crystal	space group	system	theory	remark	result	measured
monoclinic ordered In₀.₅Al₀.₅Bi	P2/m	-	r2SCAN+rVV10	-	bulk elastic modulus 30 GPa	-
β-SnSe	Cmcm	-	r2SCAN + spin-orbit coupling	The undoped crystal's own electrons and holes change the coefficient by 10 μV/K or more up to 10¹⁸ per cm³ at 600 K and up to 10¹⁹ at 900 K, and the second set's often at heavier doping and lower temperature too. Those values hang on the gap, and on giving electrons and holes the same relaxation time. r2SCAN usually makes a gap too narrow. HSE06 gives these bands a gap of 0.45 eV	intrinsic carrier density at 300 K 1.9e+16 cm⁻³; intrinsic carrier density at 600 K 1e+18 cm⁻³; intrinsic carrier density at 900 K 5.9e+18 cm⁻³	-
orthorhombic ordered Cd₀.₂Zn₀.₈Te₀.₈Se₀.₂	Imm2	absolute temperature 300 K	r2SCAN+rVV10	-	phononic part of the thermal conductivity 7.6 W/(m·K); isotopically pure lattice thermal conductivity 7.7 W/(m·K); phonon thermal conductivity for a grain size of 100 nm 3.3 W/(m·K); phononic thermal diffusivity 5.3 mm²/s; CV per unit volume 1.42 MJ/(m³ K); heat-capacity-weighted relative anharmonic linewidth (% of phonon frequency) 1.3	-
rhombohedral Ca₄MnTa₃N₈	R3̄m	-	DFT-r2SCAN	-	μ_Mn 3.94 Bohr magnetons	-
rhombohedral ordered Ga₀.₅Al₀.₅As₀.₂₅Sb₀.₇₅	R3m	lattice parameters set to Ga₂Al₂PSb₃ values	DFT-PBEsol	without LO-TO splitting	highest phonon wavenumber at q = 0 (without LO–TO splitting) 362 cm⁻¹	-
orthorhombic LaCo₂CmO₆	Pmc2₁	-	r2SCAN+U	-	enthalpy of formation -2.48 eV/atom	-
orthorhombic MgAg₇Ga₂Sn₂	Cmmm	-	DFT-r2SCAN	-	Sn 5s PDOS per atom integrated over occupied states 1.5; centre of gravity of the occupied Sn 5s states with respect to the Fermi energy -7.22 eV; Sn 5p PDOS per atom integrated over occupied states 2.8; centre of gravity of the occupied Sn 5p states with respect to the Fermi energy -3.38 eV	-
orthorhombic Rb₂LiPuI₅	Cmc2₁	-	r2SCAN+U	-	energy above the ground-state hull 0.0 meV per atom; ρ 4.55 g cm⁻³	-
F4̄3m HfPdSn(100) on a Pm3̄m BaSnO₃(100) substrate	-	-	r2SCAN+rVV10	-	W_sep 2.22 J m-2; shortest interatomic distance across the interface 1.91 angstrom; interface dipole barrier 0.622 eV	-
tetragonal KGdTe₄	P4/nbm	-	r2SCAN+rVV10	-	highest lattice vibrational frequency 181 cm⁻¹; centroid of the phonon DOS 98 cm⁻¹; θD (from mean phonon frequency) 188 K; largest phonon band gap 13 cm⁻¹; energy of zero-point lattice vibrations 18.2 meV per atom; specific heat at constant volume at 298 K 0.207 J/g·K	-
magnesioferrite (MgFe₂O₄)	-	-	DFT-r2SCAN	-	ρ 4.41 g cm⁻³; E_compound − E_competing phases 77 meV per atom; cohesive energy 5.20 eV/atom	density = 4.52 g/cm³ (cubic)
monoclinic La₃NiGe₃	C2/m	-	DFT-r2SCAN	-	volume magnetization μ0M 0.073 T; degree of spin polarisation at the Fermi energy 6 %	-
orthorhombic Ba₄Nb₄O₁₁	Cmmm	-	DFT-r2SCAN	-	bulk elastic modulus 161 GPa	-
tetragonal AgCd₂AlTe₄	I4̄2m	Ca-on-Al substitution	the study of a defect (r2SCAN+rVV10, against HSE06's band edges)	-	defect formation enthalpy at mid-gap EF under the growth conditions most favourable to the defect 1.29 eV	-
rhombohedral Ba₂PtSnO₆	R3̄m	-	DFT-HSE06	-	calculated band gap Eg 2.76 eV	-
orthorhombic LaPdGaAl₂	Imm2	-	DFT-r2SCAN	-	average atomic basin volume of lanthanum from Bader analysis 22.7 Å3; average atomic basin volume of palladium from Bader analysis 27.9 Å3; average atomic basin volume of gallium from Bader analysis 20.4 Å3; average atomic basin volume of aluminum from Bader analysis 15.2 Å3	-
ZnGa2O2	P21/m	-	DFT-r2SCAN	-	cell volume per atom 12.9 A^3/atom	-
Zr on GaSb(110)	-	-	DFT-r2SCAN	-	interface energy -0.80 J m-2	-
orthorhombic CsCeSiSe₄	P2₁2₁2₁	-	r2SCAN+rVV10	-	volume magnetization μ0M 0.054 T	-
rhombohedral Rb₂CoPdCl₆	R3̄m	-	r2SCAN+U shifted to the HSE06 gap	-	refractive index perpendicular to the c axis at 589 nm 2.13; real part of the refractive index for E ∥ c at 589 nm 2.14	-
hexagonal ZnO	P6₃mc	conduction electrons	r2SCAN + spin-orbit coupling	-	Seebeck coefficient at 900 K and a carrier concentration of 1e+18 cm⁻³ -434 μV K⁻¹; Seebeck coefficient at 900 K and a carrier concentration of 1e+19 cm⁻³ -246 μV K⁻¹; Seebeck coefficient at 900 K and a carrier concentration of 1e+20 cm⁻³ -98 μV K⁻¹	-
MnAl2Ga	P42/mnm	-	DFT-PBEsol	-	enthalpy of formation -0.22 eV/atom	-
orthorhombic Cd₂ZnSe₃	Imm2	interstitial Se	DFT-HSE06	-	(+2/+1) level relative to the valence band maximum 0.21 eV; (+2/+1) level's depth below the conduction band minimum 1.50 eV; (+1/0) level relative to the valence band maximum 0.27 eV; donor ionization energy (+1/0) 1.44 eV	-
AuInSn	F-43m	Ga substituting for In, 1 in 8	SG4	doubtful	mean density of states in a window of roughly ±0.4 eV centred on EF 0.333 states/eV per atom	-
MgYAl₄	-	(100) thin film, ~9 Å thick ({11-20} of the parent hexagonal lattice)	DFT-PBEsol	-	work function Φ 4.08 eV	-
tetragonal Ba₅Ca₂Nb₃O₁₅	I4/m	-	DFT-HSE06	-	size of the largest magnetic moment inside any oxygen atomic sphere 0.21 Bohr magnetons	-
tetragonal ordered Rb₀.₅K₀.₅MgH₃	P4/mmm	-	DFT-r2SCAN	-	K quadrupolar coupling magnitude 0.045 MHz; highest K NQR frequency 0.023 MHz; Mg-site Vzz -0.011 ×10²¹ V/m²; asymmetry parameter of the electric field gradient at Mg 0.00; Mg quadrupolar coupling magnitude 0.055 MHz; highest Mg NQR frequency 0.016 MHz	-
monoclinic Zn₂Sb₂O₇	C2/m	-	DFT-r2SCAN	without LO-TO splitting	highest phonon wavenumber at q = 0 (without LO–TO splitting) 930 cm⁻¹	-
orthorhombic LiCNS	Pnma	neutral vacant S site, periodic cell with 32 atoms	B1WC	-	calculated largest spacing between adjacent energy levels near the Fermi level 4.721 eV; calculated energy gap between occupied and unoccupied states 4.721 eV	-
monoclinic CaGe₄O₉	C2	-	DFT-HSE06	-	calculated band gap Eg 5.17 eV	-
In2Te3	C2/m	-	r2SCAN+rVV10	-	calculated band gap Eg 0.53 eV	In2Te3 (sphalerite, F-43m): band gap = 1.04 eV
trigonal BaZnOSe	P3m1	absolute temperature 300 K	DFT-r2SCAN	-	50% thermal conductivity accumulation frequency at 100 nm grain size 58 cm⁻¹; 90% thermal conductivity accumulation frequency at 100 nm grain size 140 cm⁻¹	-